[r2SCAN+U+rVV10] CsNiFe₂Cl₈ [C2/m]: average partial charge on cesium by Bader partitioning = 0.89 e, average partial charge on nickel by Bader partitioning = 1.19 e, average partial charge on iron by Bader partitioning = 1.49 e, average partial charge on chlorine by Bader partitioning = -0.63 e
[r2SCAN+rVV10] Cs3Br2Cl [Immm]: average partial charge on cesium by Bader partitioning = 0.84 e, average partial charge on bromine by Bader partitioning = -0.83 e, average partial charge on chlorine by Bader partitioning = -0.86 e
[r2SCAN+rVV10] CaLaBiTe [R3m]: average partial charge on calcium by Bader partitioning = 1.44 e, average partial charge on lanthanum by Bader partitioning = 1.63 e, average partial charge on bismuth by Bader partitioning = -1.68 e, average partial charge on tellurium by Bader partitioning = -1.39 e
[r2SCAN+U] CoGaCrO₄ [P4₁22]: average partial charge on cobalt by Bader partitioning = 1.39 e, average partial charge on gallium by Bader partitioning = 1.93 e, average partial charge on chromium by Bader partitioning = 1.88 e, average partial charge on oxygen by Bader partitioning = -1.30 e
[r2SCAN] La₂AuZn₂ [C2/m]: average partial charge on lanthanum by Bader partitioning = 1.32 e, average partial charge on gold by Bader partitioning = -1.38 e, average partial charge on zinc by Bader partitioning = -0.63 e
[r2SCAN] Ca₃MgSn [Cmcm]: average partial charge on calcium by Bader partitioning = 1.20 e, average partial charge on magnesium by Bader partitioning = -0.89 e, average partial charge on tin by Bader partitioning = -2.70 e
[r2SCAN] CrPd₉In₂ [P4/mmm]: average partial charge on chromium by Bader partitioning = 1.04 e, average partial charge on palladium by Bader partitioning = -0.30 e, average partial charge on indium by Bader partitioning = 0.84 e
[r2SCAN] GdVOSe2 [C2/m]: average partial charge on gadolinium by Bader partitioning = 2.02 e, average partial charge on vanadium by Bader partitioning = 1.49 e, average partial charge on oxygen by Bader partitioning = -1.35 e, average partial charge on selenium by Bader partitioning = -1.09 e
[r2SCAN] YCoS₃ [Pnma]: average partial charge on yttrium by Bader partitioning = 2.01 e, average partial charge on cobalt by Bader partitioning = 0.79 e, average partial charge on sulfur by Bader partitioning = -0.93 e
[r2SCAN+U] Ba2CuPuO6 [I4/m]: average partial charge on barium by Bader partitioning = 1.60 e, average partial charge on copper by Bader partitioning = 1.24 e, average partial charge on plutonium by Bader partitioning = 2.55 e, average partial charge on oxygen by Bader partitioning = -1.17 e
[r2SCAN] Cu₆Zn₈Ga [R-3]: average partial charge on copper by Bader partitioning = -0.30 e, average partial charge on zinc by Bader partitioning = 0.20 e, average partial charge on gallium by Bader partitioning = 0.22 e
[r2SCAN] Sr₂Pt₄GaSi₃ [P-4m2]: average partial charge on strontium by Bader partitioning = 1.41 e, average partial charge on platinum by Bader partitioning = -1.39 e, average partial charge on gallium by Bader partitioning = 0.55 e, average partial charge on silicon by Bader partitioning = 0.73 e
[r2SCAN] YIrCu [Imma]: average partial charge on yttrium by Bader partitioning = 1.62 e, average partial charge on iridium by Bader partitioning = -1.39 e, average partial charge on copper by Bader partitioning = -0.23 e
[r2SCAN+U] AgCrF4 [P21/c]: average partial charge on silver by Bader partitioning = 0.82 e, average partial charge on chromium by Bader partitioning = 2.08 e, average partial charge on fluorine by Bader partitioning = -0.72 e
[r2SCAN] Ca2Mg2Zn [R-3m]: average partial charge on calcium by Bader partitioning = 1.23 e, average partial charge on magnesium by Bader partitioning = -0.23 e, average partial charge on zinc by Bader partitioning = -2.00 e
[r2SCAN] SrMg7Ag5 [Imm2]: average partial charge on strontium by Bader partitioning = 1.29 e, average partial charge on magnesium by Bader partitioning = 1.18 e, average partial charge on silver by Bader partitioning = -1.89 e
[r2SCAN] Sr₃Bi₉Ta₇SiO₃₆ [P1]: average partial charge on strontium by Bader partitioning = 1.63 e, average partial charge on bismuth by Bader partitioning = 1.98 e, average partial charge on tantalum by Bader partitioning = 3.00 e, average partial charge on silicon by Bader partitioning = 3.29 e, average partial charge on oxygen by Bader partitioning = -1.31 e
[r2SCAN] ordered CaMgGe₀.₅Si₀.₅ [P-6m2]: average partial charge on calcium by Bader partitioning = 1.34 e, average partial charge on magnesium by Bader partitioning = 1.44 e, average partial charge on germanium by Bader partitioning = -2.76 e, average partial charge on silicon by Bader partitioning = -2.80 e
[r2SCAN] GdYS₃ [Pnma]: average partial charge on gadolinium by Bader partitioning = 1.94 e, average partial charge on yttrium by Bader partitioning = 2.02 e, average partial charge on sulfur by Bader partitioning = -1.32 e
[r2SCAN] Li₃PrAs₂ [P-3m1]: average partial charge on lithium by Bader partitioning = 0.86 e, average partial charge on praseodymium by Bader partitioning = 1.69 e, average partial charge on arsenic by Bader partitioning = -2.13 e
[r2SCAN] NbW₂Mo₈ [C2/m]: average partial charge on niobium by Bader partitioning = 0.72 e, average partial charge on tungsten by Bader partitioning = -0.16 e, average partial charge on molybdenum by Bader partitioning = -0.05 e
[r2SCAN+rVV10] CuTe [P4/nmm]: average partial charge on copper by Bader partitioning = 0.17 e, average partial charge on tellurium by Bader partitioning = -0.17 e
[r2SCAN+rVV10] C14H26CdN2O14S2 [P-1]: average partial charge on nitrogen by Bader partitioning = -0.86 e, average partial charge on hydrogen by Bader partitioning = 0.42 e, average partial charge on cadmium by Bader partitioning = 1.44 e, average partial charge on carbon by Bader partitioning = 0.07 e, average partial charge on oxygen by Bader partitioning = -1.32 e, average partial charge on sulfur by Bader partitioning = 3.38 e
[r2SCAN+U] BiFe₂SnO₆ [P1]: average partial charge on bismuth by Bader partitioning = 1.99 e, average partial charge on iron by Bader partitioning = 1.67 e, average partial charge on tin by Bader partitioning = 2.51 e, average partial charge on oxygen by Bader partitioning = -1.31 e